DFT results

compound & space group & theory & result \\
\hline
LaTaRu & P4/nmm & r2SCAN & density of states at the Fermi energy including spin-orbit interaction 1.15 per eV per atom; E$_{coh}$ with spin-orbit coupling 6.05 eV atom⁻¹ \\
bismuth nickel cobalt oxide (Bi$_{2}$NiCoO$_{6}$) & P2$_{1}$/c & r²SCAN+U & density of states at the Fermi energy including spin-orbit interaction 0.38 per eV per atom \\
rhombohedral scandium indium uranium telluride (Sc3In3UTe8) & R-3m, no. 166 & r²SCAN+rVV10 & density of states at the Fermi energy including spin-orbit interaction 0.24 per eV per atom \\
Hf3TiN2 & Amm2 & r2SCAN & density of states at the Fermi energy including spin-orbit interaction 0.42 per eV per atom; E$_{coh}$ with spin-orbit coupling 6.74 eV atom⁻¹ \\
Y-Cu-Al-Sn compound Y$_{3}$CuAl$_{3}$Sn$_{2}$ & P$\bar{6}$2m & r2SCAN & density of states at the Fermi energy including spin-orbit interaction 0.38 per eV per atom \\
Y-Rh-Sn compound Y$_{3}$Rh$_{2}$Sn$_{4}$ & C2/m & r2SCAN & density of states at the Fermi energy including spin-orbit interaction 0.54 per eV per atom \\
Ag-Sn compound Ag$_{8}$Sn$_{3}$ & C2/m & r2SCAN & density of states at the Fermi energy including spin-orbit interaction 0.32 per eV per atom \\
lanthanum rhodium antimonide (La$_{2}$Rh$_{4}$Sb$_{3}$) & Cmce & r2SCAN & density of states at the Fermi energy including spin-orbit interaction 0.62 per eV per atom \\
magnesium antimonide (Mg$_{2}$Sb) & C2/m & r2SCAN & density of states at the Fermi energy including spin-orbit interaction 0.31 per eV per atom \\
AuAsO$_{3}$ & C2/m & r2SCAN & density of states at the Fermi energy including spin-orbit interaction 0.03 per eV per atom \\
Gd-Pt compound Gd$_{5}$Pt$_{3}$ & P6$_{3}$/mcm & r2SCAN & density of states at the Fermi energy including spin-orbit interaction 0.82 per eV per atom \\
CoPd2Pt5 & I4/mmm & r2SCAN & density of states at the Fermi energy including spin-orbit interaction 1.08 per eV per atom \\
Y4Pd5Pt & C2/m & r2SCAN & density of states at the Fermi energy including spin-orbit interaction 0.46 per eV per atom \\
Sc3MnAl3Sn2 & P-62m & r2SCAN & density of states at the Fermi energy including spin-orbit interaction 0.52 per eV per atom \\
platinum indium antimonide (Pt$_{3}$InSb$_{2}$) & Cmcm & r2SCAN & density of states at the Fermi energy including spin-orbit interaction 0.38 per eV per atom \\
strontium gold germanide (Sr$_{4}$Au$_{5}$Ge$_{3}$) & Cm & r2SCAN & density of states at the Fermi energy including spin-orbit interaction 0.31 per eV per atom \\
platinum boride (Pt$_{4}$B$_{3}$) & C2/c & r2SCAN & density of states at the Fermi energy including spin-orbit interaction 0.26 per eV per atom; E$_{coh}$ with spin-orbit coupling 5.75 eV atom⁻¹ \\
nickel platinum antimonide (Ni$_{3}$Pt$_{4}$Sb) & I4/mmm & r2SCAN & density of states at the Fermi energy including spin-orbit interaction 0.84 per eV per atom \\
Y2SnI2 & P-3m1 & r²SCAN+rVV10 & density of states at the Fermi energy including spin-orbit interaction 0.04 per eV per atom \\
Ca-Y-Pt compound Ca$_{3}$YPt$_{8}$ & R3m & r2SCAN & density of states at the Fermi energy including spin-orbit interaction 0.89 per eV per atom; E$_{coh}$ with spin-orbit coupling 5.33 eV atom⁻¹ \\
Sc-Hf-In compound Sc$_{5}$HfIn$_{3}$ & P6$_{3}$/mcm & r2SCAN & density of states at the Fermi energy including spin-orbit interaction 0.70 per eV per atom \\
CaTiVIr2 & I-4m2 & r2SCAN & density of states at the Fermi energy including spin-orbit interaction 0.72 per eV per atom; E$_{coh}$ with spin-orbit coupling 5.47 eV atom⁻¹ \\
rubidium manganese hafnium sulfide (RbMnHfS$_{3}$) & Cmcm & r2SCAN & density of states at the Fermi energy including spin-orbit interaction 0.21 per eV per atom; E$_{coh}$ with spin-orbit coupling 4.65 eV atom⁻¹ \\
Ba-Sr-Pt-Ag compound BaSrPtAg & Amm2 & r2SCAN & density of states at the Fermi energy including spin-orbit interaction 0.46 per eV per atom \\